Calculated properties

r²SCAN predicts that antiperovskite Ti3TlC has a share of sunlight that a flat surface absorbs of 50 %, a transmittance of daylight through a film 200 nm thick of 0.00 %, a plasmonic quality −ε1/ε2 at 555 nm of 0.00 and a reflectance at 555 nm of 50 %.
r²SCAN gives In3Al2AsSb4 [R3m] a lowest optical phonon at the zone centre (negative if imaginary) of 28.93 cm⁻¹.
r²SCAN predicts that HfTiTaPd [P4mm] has a density of 12.1 g/cm³.
r²SCAN gives MgTi6Pd12 [R-3] a field gradient Vzz (Mg) of 0.40 ×10²¹ V/m², a field gradient's asymmetry (Mg) of 0.00, a quadrupole coupling size (Mg) of 1.94 MHz, a highest NQR line (Mg) of 0.583 MHz, a field gradient Vzz (Ti) of -0.44 ×10²¹ V/m² and a field gradient's asymmetry (Ti) of 0.86.
r²SCAN gives hafnium oxysulfide [P213] a density of 8.23 g/cm³, an energy above competing phases of -3 meV/atom and a cohesive energy of 6.88 eV/atom.
HSE06 predicts that Pb2CoTeO6 [P-1] has a theoretical band gap of 3.4 eV.
r²SCAN gives Fe7Al2 [P-3m1] a permittivity at 633 nm (ε1) of -3.7 and a permittivity at 633 nm (ε2) of 19.
r2SCAN+U shifted to the HSE06 gap gives Na5Co2O5 [C2/c] an onset of direct absorption at 1 per μm of 3.03 eV, a theoretical onset above band gap of 0.06 eV, a direct absorption at 589 nm of 0.00 per μm and an efficiency of an ideal solar cell 0.5 μm thick by direct absorption of 4.0 %.
PBEsol predicts that ScRu2Ge2 [I4/mmm] has a formation energy of -0.5 eV per atom.
r²SCAN predicts that AcPaSi2O8 [I-4m2] has a formation energy of -3.4 eV per atom.
r²SCAN gives the (101) surface of Zr2PdSb3 [P-4m2] (ending in half a plane of Sb over Sb and Pd) a work function of 4.6 eV.
r²SCAN gives Y2Au4InGa3 [P-4m2] a field gradient Vzz (Y) of 3.41 ×10²¹ V/m², a field gradient's asymmetry (Y) of 0.10, a field gradient Vzz (In) of -5.40 ×10²¹ V/m², a field gradient's asymmetry (In) of 0.00, a quadrupole coupling size (In) of 101 MHz and a highest NQR line (In) of 16.8 MHz.